Calculated properties

Zn3RuO4 in I4/mmm, (112) surface by r2SCAN meta-GGA => specific surface energy 1.15 J m⁻²
Ta3SeS8 (100) surface in P21/m, No. 11 by r2SCAN+rVV10 => specific surface energy 0.29 J m⁻²
Ba2SrAg (11-20) surface in R3m, No. 160, slab thickness = 9.0 Å by HSE06 hybrid DFT (remark: doubtful: it includes the strain energy of another functional's geometry) => specific surface energy 0.36 J m⁻²
MgPt2Si2 (010) surface in C2/m, No. 12, slab thickness = 10.3 Å by DFT (PBEsol) => specific surface energy 2.15 J m⁻²
NbNiAs (101) surface in Pnma, No. 62, nonmagnetic calculation by r2SCAN+rVV10 => specific surface energy 2.01 J m⁻²
PaPd2Sn in Fm-3m, (110) surface by r2SCAN meta-GGA => specific surface energy 1.28 J m⁻²
yttrium heptatantalate (0001) surface in P-6c2, No. 188 by r2SCAN meta-GGA => specific surface energy 1.50 J m⁻²
La2Pt4Al3 (041) surface in Cmce, No. 64 by r2SCAN meta-GGA => specific surface energy 1.24 J m⁻²
AgSbS2 in Pnma, (100) surface, 15.4 Å film by optPBE-vdW (remark: doubtful: it includes the strain energy of another functional's geometry) => specific surface energy 0.43 J m⁻²
KTlBr4 in Pnma, (001) surface by r2SCAN+rVV10 => specific surface energy 0.13 J m⁻²
La2Rh2Pd (101) surface in P4/mbm, No. 127, slab thickness = 6.9 Å by r2SCAN+SOC (remark: doubtful: it includes the strain energy of another functional's geometry) => specific surface energy 1.01 J m⁻²
Pd2AuHg in Fm-3m, (110) surface by RPBE => specific surface energy 0.70 J m⁻²
iron disilicide (110) surface in Fm-3m, No. 225, slab thickness = 9.4 Å by TM => specific surface energy 1.92 J m⁻²
Ba3CrN3 (0001) surface in P63/m, No. 176, outermost layer Ba3CrN3, subsurface Ba3CrN3 by r2SCAN meta-GGA => specific surface energy 0.59 J m⁻²
Rb2NaBiF6 in Fm-3m, (110) surface by r2SCAN meta-GGA => specific surface energy 0.31 J m⁻²
γ-Ge3N4 in Fd-3m, (310) surface by r2SCAN meta-GGA => specific surface energy 2.00 J m⁻²
KTaSe3 (11-21) surface in P63/mmc, No. 194 by r2SCAN+rVV10 (remark: perhaps lowered by a distortion) => specific surface energy 0.24 J m⁻²
HgCdO2 (11-1) surface in C2/m, No. 12 by r2SCAN+rVV10 => specific surface energy 0.63 J m⁻²
SrFeRuO6 (11-22) surface in P312, No. 149, outermost layer O, subsurface 2 O by r2SCAN+U => specific surface energy 0.58 J m⁻²
BaO4 (100) surface in C2/c, No. 15, slab thickness = 4.9 Å by DFT (PBEsol) => specific surface energy 0.31 J m⁻²
Cs3SI in Pnma, (110) surface by r2SCAN meta-GGA => specific surface energy 0.14 J m⁻²
Pt3Te8 (0001) surface in P-3m1, No. 164 by r2SCAN meta-GGA => specific surface energy 0.29 J m⁻²
Ti5Si3C (10-10) surface in P63/mcm, No. 193 by r2SCAN meta-GGA => specific surface energy 2.14 J m⁻²
rock-salt cerium monoxide (110) surface, slab thickness = 12.2 Å by HSE06 hybrid DFT (remark: doubtful: it includes the strain energy of another functional's geometry) => specific surface energy 1.60 J m⁻²
cadmium(II) telluride (010) surface in Pbca, No. 61, slab thickness = 9.2 Å by DFT-LDA (remark: doubtful: it includes the strain energy of another functional's geometry) => specific surface energy 0.24 J m⁻²
BiSn5Se6 (100) surface in P21/m, No. 11 by optB86b-vdW => specific surface energy 0.32 J m⁻²
CuCd2GaTe4 in I-42m, (101) surface by r2SCAN meta-GGA => specific surface energy 0.36 J m⁻²
Ta2WSi6 (109) surface in I4/mmm, No. 139 by r2SCAN+rVV10 => specific surface energy 2.52 J m⁻²
Hf4CN3 (10-14) surface in R-3m, No. 166 by r2SCAN meta-GGA => specific surface energy 1.95 J m⁻²
Cd4Ta2O9 (10-12) surface in P-3c1, No. 165 by r2SCAN meta-GGA => specific surface energy 0.98 J m⁻²
CrIr2 (10-10) surface in P-62m, No. 189, slab thickness = 12.4 Å by PET-OMat-S (machine-learned potential) => specific surface energy 2.56 J m⁻²
KCu3O2 (01-12) surface in P-3m1, No. 164 by r2SCAN+rVV10 => specific surface energy 0.44 J m⁻²